Compound, Symmetry, Theory, Mean spins within spheres (Fe) [μB]
Hf3Zr3FeAl2, P-62m, r²SCAN, 1.34